Calculated properties

We ran r²SCAN on Ti3Nb2Ge3 (space group P6_3/mcm) and found that its imaginary part of the interband dielectric function at 3 eV is 12 and its imaginary part of the interband dielectric function at 5 eV is 12.
We ran r²SCAN on CaPdGa4 (space group Pmma) and found that its imaginary part of the interband dielectric function at 0.5 eV is 40, its imaginary part of the interband dielectric function at 0.75 eV is 27, its imaginary part of the interband dielectric function at 1 eV is 33, its imaginary part of the interband dielectric function at 1.25 eV is 42, its imaginary part of the interband dielectric function at 1.5 eV is 51 and its imaginary part of the interband dielectric function at 2 eV is 35.
When La6RuIrPt2 (space group R3) is calculated with r²SCAN, the imaginary part of the interband dielectric function at 3 eV is 12 and the imaginary part of the interband dielectric function at 5 eV is 7.7.
We ran r²SCAN on ZrRhCu (space group Imm2) and found that its imaginary part of the interband dielectric function at 3 eV is 20 and its imaginary part of the interband dielectric function at 5 eV is 13.
When Ti6C4As (space group Cmcm) is calculated with r²SCAN, the imaginary part of the interband dielectric function at 0.5 eV is 52, the imaginary part of the interband dielectric function at 0.75 eV is 42, the imaginary part of the interband dielectric function at 1 eV is 32, the imaginary part of the interband dielectric function at 1.25 eV is 23, the imaginary part of the interband dielectric function at 1.5 eV is 19 and the imaginary part of the interband dielectric function at 2 eV is 18.
We ran r²SCAN on ScAg2Zn6 (space group Immm) and found that its imaginary part of the interband dielectric function at 3 eV is 11 and its imaginary part of the interband dielectric function at 5 eV is 5.8.
When W2As3 (space group C2/m) is calculated with r²SCAN, the imaginary part of the interband dielectric function at 3 eV is 15 and the imaginary part of the interband dielectric function at 5 eV is 18.
We ran r²SCAN on BaCu2S3 (space group Immm) and found that its imaginary part of the interband dielectric function at 3 eV is 1.8 and its imaginary part of the interband dielectric function at 5 eV is 7.0.
We ran r²SCAN on YHf (space group P-6m2) and found that its imaginary part of the interband dielectric function at 3 eV is 13 and its imaginary part of the interband dielectric function at 5 eV is 5.1.
We ran r²SCAN on Mn2TiGe (space group Fm-3m) and found that its imaginary part of the interband dielectric function at 3 eV is 12 and its imaginary part of the interband dielectric function at 5 eV is 11.
We ran r²SCAN on MgMn4P2 (space group Cmmm) and found that its imaginary part of the interband dielectric function at 0.5 eV is 21, its imaginary part of the interband dielectric function at 0.75 eV is 37, its imaginary part of the interband dielectric function at 1 eV is 23, its imaginary part of the interband dielectric function at 1.25 eV is 26, its imaginary part of the interband dielectric function at 1.5 eV is 22 and its imaginary part of the interband dielectric function at 2 eV is 20.
When Au2Zn3 (space group P-3m1) is calculated with r²SCAN, the imaginary part of the interband dielectric function at 3 eV is 10 and the imaginary part of the interband dielectric function at 5 eV is 4.2.
When La4Ag3Sb8 (space group I-42m) is calculated with r2SCAN+rVV10, the imaginary part of the interband dielectric function at 3 eV is 15 and the imaginary part of the interband dielectric function at 5 eV is 7.5.
We ran r²SCAN on NbPt6Zn (space group P4/mmm) and found that its imaginary part of the interband dielectric function at 0.5 eV is 17, its imaginary part of the interband dielectric function at 0.75 eV is 32, its imaginary part of the interband dielectric function at 1 eV is 50, its imaginary part of the interband dielectric function at 1.25 eV is 55, its imaginary part of the interband dielectric function at 1.5 eV is 40 and its imaginary part of the interband dielectric function at 2 eV is 32.
When LaPtAgAl2 (space group P4/nmm) is calculated with r²SCAN, the imaginary part of the interband dielectric function at 0.5 eV is 74, the imaginary part of the interband dielectric function at 0.75 eV is 51, the imaginary part of the interband dielectric function at 1 eV is 29, the imaginary part of the interband dielectric function at 1.25 eV is 23, the imaginary part of the interband dielectric function at 1.5 eV is 22 and the imaginary part of the interband dielectric function at 2 eV is 13.
When YAl5 (space group P6_322) is calculated with r²SCAN, the imaginary part of the interband dielectric function at 0.5 eV is 159, the imaginary part of the interband dielectric function at 0.75 eV is 93, the imaginary part of the interband dielectric function at 1 eV is 81, the imaginary part of the interband dielectric function at 1.25 eV is 69, the imaginary part of the interband dielectric function at 1.5 eV is 56 and the imaginary part of the interband dielectric function at 2 eV is 34.
We ran r²SCAN on WAl5 (space group R-3c) and found that its imaginary part of the interband dielectric function at 3 eV is 24 and its imaginary part of the interband dielectric function at 5 eV is 17.
When Mg3Ir (space group P6_3cm) is calculated with r²SCAN, the imaginary part of the interband dielectric function at 3 eV is 12 and the imaginary part of the interband dielectric function at 5 eV is 4.2.
When MnNi2 (space group Cmcm) is calculated with r²SCAN, the imaginary part of the interband dielectric function at 3 eV is 17 and the imaginary part of the interband dielectric function at 5 eV is 7.0.
We ran r2SCAN+rVV10 on La3Pd3Te4 (space group I-43d) and found that its imaginary part of the interband dielectric function at 3 eV is 12 and its imaginary part of the interband dielectric function at 5 eV is 11.
We ran r²SCAN on LaScGaAl (space group F-43m) and found that its imaginary part of the interband dielectric function at 3 eV is 15 and its imaginary part of the interband dielectric function at 5 eV is 3.9.
When Ca3Ni2Zn2P4 (space group P-3m1) is calculated with r²SCAN, the imaginary part of the interband dielectric function at 3 eV is 8.2 and the imaginary part of the interband dielectric function at 5 eV is 9.2.
When HfNiC (space group P-62m) is calculated with r²SCAN, the imaginary part of the interband dielectric function at 3 eV is 14 and the imaginary part of the interband dielectric function at 5 eV is 9.8.
When Nb6InSi (space group Pm-3) is calculated with r²SCAN, the imaginary part of the interband dielectric function at 0.5 eV is 105, the imaginary part of the interband dielectric function at 0.75 eV is 61, the imaginary part of the interband dielectric function at 1 eV is 37, the imaginary part of the interband dielectric function at 1.25 eV is 39, the imaginary part of the interband dielectric function at 1.5 eV is 30 and the imaginary part of the interband dielectric function at 2 eV is 25.
When NbNiB2 (space group Pnma) is calculated with r²SCAN, the imaginary part of the interband dielectric function at 0.5 eV is 74, the imaginary part of the interband dielectric function at 0.75 eV is 55, the imaginary part of the interband dielectric function at 1 eV is 40, the imaginary part of the interband dielectric function at 1.25 eV is 28, the imaginary part of the interband dielectric function at 1.5 eV is 31 and the imaginary part of the interband dielectric function at 2 eV is 23.
When CaGa2Al2 (space group I4/mmm) is calculated with r²SCAN, the imaginary part of the interband dielectric function at 3 eV is 24 and the imaginary part of the interband dielectric function at 5 eV is 5.6.
When NiRh4Pt3 (space group I4/mmm) is calculated with r²SCAN, the imaginary part of the interband dielectric function at 0.5 eV is 187, the imaginary part of the interband dielectric function at 0.75 eV is 93, the imaginary part of the interband dielectric function at 1 eV is 61, the imaginary part of the interband dielectric function at 1.25 eV is 48, the imaginary part of the interband dielectric function at 1.5 eV is 39 and the imaginary part of the interband dielectric function at 2 eV is 27.
When ScRh2Ge (space group Cmcm) is calculated with r²SCAN, the imaginary part of the interband dielectric function at 0.5 eV is 28, the imaginary part of the interband dielectric function at 0.75 eV is 33, the imaginary part of the interband dielectric function at 1 eV is 22, the imaginary part of the interband dielectric function at 1.25 eV is 16, the imaginary part of the interband dielectric function at 1.5 eV is 16 and the imaginary part of the interband dielectric function at 2 eV is 20.
When Zr2Rh (space group Pnma) is calculated with r²SCAN, the imaginary part of the interband dielectric function at 0.5 eV is 55, the imaginary part of the interband dielectric function at 0.75 eV is 40, the imaginary part of the interband dielectric function at 1 eV is 36, the imaginary part of the interband dielectric function at 1.25 eV is 33, the imaginary part of the interband dielectric function at 1.5 eV is 27 and the imaginary part of the interband dielectric function at 2 eV is 19.
When PrPdAl (space group P-62m) is calculated with r²SCAN, the imaginary part of the interband dielectric function at 3 eV is 12 and the imaginary part of the interband dielectric function at 5 eV is 8.5.
We ran r²SCAN on Sc3Co2Ru (space group P4/mmm) and found that its imaginary part of the interband dielectric function at 3 eV is 15 and its imaginary part of the interband dielectric function at 5 eV is 13.
We ran r2SCAN+rVV10 on LaMg5Sb4 (space group P-3m1) and found that its imaginary part of the interband dielectric function at 3 eV is 13 and its imaginary part of the interband dielectric function at 5 eV is 8.8.